{"formula": "Ga₄IrMg", "sg": "#12", "xc": "DFT (r2SCAN)", "real relative permittivity (n² − k²) at 633 nm": 0.47, "Im(ε) at 633 nm": 24}
{"formula": "TlPrSe₂O₈", "sg": "#148", "xc": "DFT (r2SCAN)", "in-plane (ab) electron effective mass [m0]": 1.2, "electron effective mass along c [m0]": 1.7}
{"formula": "Pd₇Ti", "sg": "#139", "case": "+1.2% biaxial strain in the (100) plane", "xc": "DFT (PBEsol)", "lowest ω_opt(Γ) (< 0 if imaginary) [1/cm]": 101.7}
{"formula": "Sc₂La₃Se₇", "sg": "#12", "xc": "r2SCAN+rVV10", "ε″ (interband, 0.5 eV)": 4.5, "ε″ (interband, 0.75 eV)": 5.4, "ε″ (interband, 1 eV)": 4.7, "ε″ (interband, 1.25 eV)": 2.3, "ε″ (interband, 1.5 eV)": 0.70, "ε″ (interband, 2 eV)": 0.50}